Simulation summary

1. Ge1 K6 Pb1 Se6 (Cm): PET-MAD-S 1.6 (machine-learned potential) cell volume V (28 atoms) 943.5 Å³
2. Co1 Fe1 O3 (C2/m): r2SCAN+U cell volume V (20 atoms) 215.8 Å³
3. Na1 Ni1 O2 (P2₁/c): PET-OMat-S (machine-learned potential) cell volume V 81.68 Å³, number of atoms in the cell 8
4. Pd1 Ta2 Te5 (Cmcm): r2SCAN+rVV10 cell volume V 884.5 Å³, number of formula units Z 4
5. Co5 Mo1 Pt1 Ti1 (Pmm2): GGA-PBEsol cell volume V (8 atoms) 93.62 Å³, volume per atom 11.70 Å³
6. ST12 Ge: MACE-MPA-0 (machine-learned potential) cell volume V (12 atoms) 263.5 Å³
7. Mg2 O7 Sb2 (C2/m): r2SCAN-L cell volume V (22 atoms) 299.5 Å³
8. ZrFeSn2 (Pmmn): r2SCAN meta-GGA cell volume V (Z = 20) 1618 Å³
9. As2 Ga2 Mg1 S4 (P-3m1): optB86b-vdW cell volume V (9 atoms) 198.6 Å³
10. Ba4As2Te (I-42d): r2SCAN+rVV10 cell volume V 1026 Å³, number of formula units Z 4
11. CeTh2O6 (Immm): r2SCAN meta-GGA cell volume V 256.3 Å³, number of atoms in the cell 18, volume per atom 14.24 Å³
12. Hf1 Pt1 S4 (P2/m): MACE-MPA-0+D3(BJ) (machine-learned potential) cell volume V (6 atoms) 119.6 Å³